Computed values

With r²SCAN, we obtain for Mg on Zn's site next to a vacancy of In in InGaZnO4 (P2/m) (an ordered alloy) (remark: the host may rearrange around Mg_Zn–v_In(0); Mg_Zn–v_In can rearrange into a lower defect) a metastable (0/-1) CTL above the VBM of -0.07 eV. Calculations on a Ca-on-Zr substitution complexed with a F-on-O substitution in m-ZrO2 with HSE yield a metastable (0/-1) CTL above the VBM of 0.69 eV and a metastable (0/-1) CTL below the CBM of 4.51 eV. With HSE, we obtain for S on O's site next to interstitial H in monoclinic HfO2 (P21/c) (remark: S_O–H_i(+5) may not be converged; a level of S_O–H_i may be missing) a metastable (+6/+5) CTL above the VBM of 0.22 eV, a metastable (+6/+5) CTL below the CBM of 5.46 eV, a metastable (+5/+4) CTL above the VBM of 1.92 eV and a metastable (+5/+4) CTL below the CBM of 3.77 eV. Calculations on Al on Zr's site next to Mg on Hf's site in HfZrO4 (Pc) (an ordered alloy) with PBE0 (remark: Al_Zr–Mg_Hf can rearrange into a lower defect) yield a metastable (-2/-3) CTL above the VBM of 1.89 eV. With HSE, we obtain for a Cl-on-Te substitution complexed with a Cl-on-Te substitution in sphalerite ZnTe (remark: the host may rearrange around Cl_Te–Cl_Te(0)) a metastable (+1/0) CTL above the VBM of 0.95 eV and a metastable (+1/0) CTL below the CBM of 1.29 eV. With HSE, we obtain for a B-on-Si substitution complexed with a N monovacancy in beta-Si3N4 a metastable (+2/+1) CTL above the VBM of 1.58 eV, a metastable (+2/+1) CTL below the CBM of 4.20 eV, a metastable (+1/0) CTL above the VBM of 0.74 eV, a metastable (+1/0) CTL below the CBM of 5.04 eV, a metastable (0/-1) CTL above the VBM of 4.84 eV and a metastable (0/-1) CTL below the CBM of 0.93 eV.